compound	symmetry	system	theory	remark	result
SrSi7P10	P1	C on P's site, site 1a at 0.35 0.43 0.25	r2SCAN with HSE06 band edges	-	unpaired electrons (charge 0) 1; unpaired electrons (charge -1) 0.00
rhombohedral BaTiO₃	#160	V_O	r2SCAN with HSE06 band edges	further charges may be stable	unpaired electrons (charge +2) 0.00; unpaired electrons (charge +1) 1
NaP	P212121	Si on P's site, site 4a at 0.15 0.18 0.12	r2SCAN with HSE06 band edges	-	unpaired electrons (charge +1) 0.00; unpaired electrons (charge 0) 1; unpaired electrons (charge -1) 0.00
K₂HfH₆	#189	Zr_Hf	r2SCAN with HSE06 band edges	further charges may be stable	unpaired electrons (charge 0) 0.00; unpaired electrons (charge -1) 1
Ca₅Ge₃O₁₁	#2	N_O, atomic position 2i: 0.37, 0.34, 0.42	r2SCAN with HSE06 band edges	-	unpaired electrons (charge +1) 0.00; unpaired electrons (charge 0) 1; unpaired electrons (charge -1) 0.00
CaSe₂O₅	#61	V_Ca	r2SCAN with HSE06 band edges	-	unpaired electrons (charge +2) 2; unpaired electrons (charge 0) 0.00; unpaired electrons (charge -1) 1; unpaired electrons (charge -2) 0.00
Mg2SnGeP4	I-4	Al on Mg's site, site 2a at 0 0 0	r2SCAN with HSE06 band edges	further charges may be stable	unpaired electrons (charge +1) 0.00; unpaired electrons (charge 0) 1
HfSnO₄	#65	Nb_Hf	r2SCAN with HSE06 band edges	further charges may be stable	unpaired electrons (charge +1) 0.00; unpaired electrons (charge 0) 1
orthorhombic CaZrO₃	-	La_Ca	r2SCAN with HSE06 band edges	further charges may be stable	unpaired electrons (charge +1) 0.00; unpaired electrons (charge 0) 1
Ba3Al4O9	P-1	interstitial Al	r2SCAN with HSE06 band edges	further charges may be stable	unpaired electrons (charge +3) 0.00; unpaired electrons (charge +2) 1; unpaired electrons (charge +1) 0.00
Ba2BN2F	Pnma	K on Ba's site, site 4c at 0.18 0.25 0.51	r2SCAN with HSE06 band edges	further charges may be stable	unpaired electrons (charge 0) 1; unpaired electrons (charge -1) 0.00
BeCN2	I-42d	interstitial N	r2SCAN with HSE06 band edges	-	unpaired electrons (charge +1) 0.00; unpaired electrons (charge 0) 1; unpaired electrons (charge -1) 0.00; unpaired electrons (charge -2) 1; unpaired electrons (charge -3) 0.00
Cs₂UO₂(P₂O₇)	#59	Csᵢ	r2SCAN with HSE06 band edges	further charges may be stable	unpaired electrons (charge +1) 0.00; unpaired electrons (charge 0) 1
ScVTe₂O₈	#14	Te_Sc	r2SCAN+rVV10 with HSE06 band edges	-	unpaired electrons (charge +3) 0.00; unpaired electrons (charge +1) 0.00; unpaired electrons (charge 0) 1
Ga4AsP3	P-43m	Ga vacancy	r2SCAN with HSE06 band edges	further charges may be stable	unpaired electrons (charge +3) 0.00; unpaired electrons (charge +1) 0.00; unpaired electrons (charge -2) 1; unpaired electrons (charge -3) 0.00
Ba₂Nb₂O₇	#36	N_O, Wyck. 4a, frac. coords. 0 0.15 0.98	r2SCAN with HSE06 band edges	-	unpaired electrons (charge +3) 2; unpaired electrons (charge +2) 1; unpaired electrons (charge +1) 0.00; unpaired electrons (charge 0) 1; unpaired electrons (charge -1) 0.00
MgHgCd2S4	I-42m	Li on Hg's site	r2SCAN+rVV10 with HSE06 band edges	further charges may be stable	unpaired electrons (charge 0) 1; unpaired electrons (charge -1) 0.00
Sr₃In₂P₄	#58	Mg_In	r2SCAN+rVV10 with HSE06 band edges	further charges may be stable	unpaired electrons (charge 0) 1; unpaired electrons (charge -1) 0.00
ThNF	#166	V_F	r2SCAN with HSE06 band edges	-	unpaired electrons (charge +1) 0.00; unpaired electrons (charge 0) 1; unpaired electrons (charge -1) 0.00
La₂MoO₆	#142	Laᵢ	r2SCAN with HSE06 band edges	-	unpaired electrons (charge +3) 0.00; unpaired electrons (charge +2) 1; unpaired electrons (charge +1) 2
SnGe₃O₈	#71	Al_Sn	r2SCAN with HSE06 band edges	further charges may be stable	unpaired electrons (charge 0) 1; unpaired electrons (charge -1) 0.00
SrHg₂O₂Cl₂	#14	N_O, 4e site (0.33, 0.08, 1.0)	r2SCAN with HSE06 band edges	-	unpaired electrons (charge +2) 1; unpaired electrons (charge +1) 0.00; unpaired electrons (charge 0) 1; unpaired electrons (charge -1) 0.00
MgSn₂O₃	#62	V_O, Wyckoff position 4c at (0.09, 0.25, 0.05)	r2SCAN with HSE06 band edges	further charges may be stable	unpaired electrons (charge +2) 0.00; unpaired electrons (charge +1) 1; unpaired electrons (charge 0) 0.00
Mg₂SeS	#166	Yb_Mg	r2SCAN with HSE06 band edges	-	unpaired electrons (charge +1) 1; unpaired electrons (charge 0) 0.00